Calculated properties

PaIBr2 [Imm2] was studied in r²SCAN+rVV10, where its conventional cell volume (8 atoms) equals 290.6 Å³.

MgCd3HgO5 [P1] was studied in MACE-MPA-0 (machine-learned potential), where its unit cell volume equals 161.9 Å³ and its number of formula units Z equals 1.

Within hybrid DFT (HSE06), La3P2 [C2/m] is found to have a volume of the unit cell (10 atoms) of 320.6 Å³.

Within revTPSS, FeIr5 [Cmmm] is found to have a conventional cell volume of 163.2 Å³ and a number of formula units Z of 2.

Within DFT (PBEsol), SiZr3O8 [Pmmm] is found to have a unit-cell volume of 121.6 Å³, a number of formula units Z of 1 and a volume per atom of 10.14 Å³.

Within MS-PBEl, Li2TlNbO4 [I-42m] is found to have a cell volume of 233.7 Å³, a number of atoms in the cell of 16 and a volume per atom of 14.61 Å³.

Mn4N (tetramanganese nitride) [Pm-3m] was studied in vdW-DF-C09, where its unit cell volume equals 50.56 Å³, its number of atoms in the cell equals 5 and its volume per atom equals 10.11 Å³.

Within DFT (r2SCAN), C14 Laves phase ScRe2 is found to have a volume of the conventional unit cell (12 atoms) of 205.6 Å³.

Hf2Ag [I4/mmm] was studied in LAK, where its unit cell volume (Z = 2) equals 129.0 Å³ and its volume per atom equals 21.50 Å³.

Within r²SCAN+rVV10, Tl4Sn5Sb8Se24 [C2/m] is found to have a cell volume of 2252 Å³ and a number of atoms in the cell of 82.

Within PBE+U, K3YV2O8 [P-3m1] is found to have a conventional cell volume of 240.5 Å³, a number of formula units Z of 1 and a volume per atom of 17.18 Å³.

Ga5NAs2Sb2 [R3m] was studied in hybrid DFT (HSE06), where its cell volume (hexagonal axes) equals 686.7 Å³, its number of atoms in the cell equals 30 and its volume per atom equals 22.89 Å³.

Within DFT (PBEsol), In2AsBi [P-4m2] is found to have a unit cell volume of 102.5 Å³ and a number of formula units Z of 1.

Within hybrid DFT (HSE06), CuInTeS [Cc] is found to have a conventional cell volume of 411.0 Å³ and a number of atoms in the cell of 16.

Within OFR2, Fe8Al [I4/mmm] is found to have a unit cell volume (18 atoms) of 202.1 Å³.

Within DFT (r2SCAN), K2NiH6 [Fm-3m] is found to have a unit cell volume (Z = 4) of 497.5 Å³.

MgPd2Sn2 [Pmmn] was studied in DFT (r2SCAN), where its cell volume (10 atoms) equals 196.8 Å³ and its volume per atom equals 19.68 Å³.

Within SOGGA, TaV5Ni2 [P-4m2] is found to have a unit cell volume of 102.9 Å³ and a number of formula units Z of 1.

Within DFT (r2SCAN), In2Hf3S6 [C2/m] is found to have a volume of the conventional unit cell (Z = 2) of 556.8 Å³ and a volume per atom of 25.31 Å³.

TaMoW2 [F-43m] was studied in SevenNet-0 (machine-learned potential), where its volume of the unit cell (16 atoms) equals 264.6 Å³ and its volume per atom equals 16.54 Å³.

Within DFT (r2SCAN), Y2Pt6Ge [P-3m1] is found to have a unit cell volume of 161.1 Å³, a number of atoms in the cell of 9 and a volume per atom of 17.90 Å³.

Within DFT (r2SCAN), Re3Ga [Fm-3m] is found to have a unit cell volume of 232.5 Å³, a number of atoms in the cell of 16 and a volume per atom of 14.53 Å³.

TiTcPdAl [F-43m] was studied in PET-OMat-S (machine-learned potential), where its unit-cell volume equals 234.4 Å³ and its number of atoms in the cell equals 16.

Sr2Ga2O5 [Pbca] was studied in hybrid DFT (HSE06), where its volume of the conventional unit cell (Z = 8) equals 1038 Å³.